DFT results

## Ni5Ir (space group Amm2)
DFT (r2SCAN) results
g(EF): 1.26 per eV per atom

## VBrCl (space group P3m1)
PBEsol+DMFT results
remark: not the ground state
largest long-lived d-shell local moment in the paramagnetic state: 2.981 μ_B
largest equal-time local magnetic moment of any d shell: 3.062 μ_B

## Na3GaCr2O6 (space group C2/m, No. 12)
r2SCAN with spin–orbit coupling results
orbital moment μL of Cr with magnetisation parallel to [103]: -0.025 μ_B
orbital moment μL of Cr for spins parallel to the a axis: -0.023 μ_B

## K2Pb2USe6 (space group C2/m, No. 12)
r2SCAN+rVV10 results
conduction-band density-of-states effective mass: 31 m0
Nc at room temperature: 4.3e+21 cm⁻³
splitting between the lowest and second-lowest conduction bands: 0.21 eV
hole effective mass mh*: 1.0 m0
density of states effective mass of holes: 3.2 m0
effective density of states in the valence band at room temperature: 1.5e+20 cm⁻³

## LaCoSi3 (space group Cmmm, No. 65)
DFT (r2SCAN) results
V/N: 18 A^3/atom

## TlUBr5 (space group C2/c, No. 15)
r2SCAN+U results
heat of formation: -1.4 eV atom⁻¹

## sodium tellurate dihydrate (space group C2/c, No. 15)
r2SCAN+rVV10 results
Pugh's ductility index (B/G): 1.73
longitudinal speed of sound: 4.75 km/s
transverse acoustic velocity: 2.71 km/s
average sound speed v_avg: 3.01 km/s
TD: 416 K
theoretical minimum κL: 1.2 W m⁻¹ K⁻¹

## VCoPt2 (space group P4/mmm, No. 123)
DFT (r2SCAN) results
V 3d PDOS at EF (states/eV/V atom): 1.16
Co 3d PDOS at EF (states/eV/Co atom): 0.87
Pt 5d PDOS at EF (states/eV/Pt atom): 0.26

## K2NaIrF6 (space group I4/m, No. 87)
hybrid DFT (HSE06) results
computed min. direct gap: 4.62 eV
computed band gap with SOC: 4.32 eV
computed lowest direct energy gap with spin–orbit effects: 4.32 eV

## Pb3S2Se(010) surface (space group C2/c, No. 15), 19.0 Å thick layer
GAM results
surface ionisation energy: 4.3 eV

## β-Ta2N(0001)/hexagonal Sc2O2S(0001) stack
r2SCAN+rVV10 with HSE06 band edges results
remark: this method failed a lab check: a barrier's change between two metals on one substrate
barrier height ΦBn: 0.67 eV
barrier height ΦBp: 2.57 eV

## ordered Hf0.5Zr0.5O2 (space group Pc, No. 7), complex formed by a zirconium-site vacancy and a hydrogen interstitial, ordered arrangement of the alloy atoms
PBE0 results
remark: v_Zr–H_i(-5) may not be converged
(3−/5−) defect level above the top of the valence band: 5.47 eV